Computed values

Compound, Space group, Functional, Remark, Result
AgAlPo2, I-42d, HSE06+D3, with spin-orbit coupling, signed distance to the hull of all other phases (positive above) 78 meV/atom
BiSeY2, P63/mmc, r2SCAN, with spin-orbit coupling, signed distance to the hull of all other phases (positive above) 32 meV/atom
AuBiCeO6Sr, Pm, r2SCAN, with spin-orbit coupling, signed distance to the hull of all other phases (positive above) 83 meV/atom
ScCuAl4, P4/mmm, r2SCAN, -, signed distance to the hull of all other phases (positive above) 25 meV/atom; energy of cohesion 4.10 eV/atom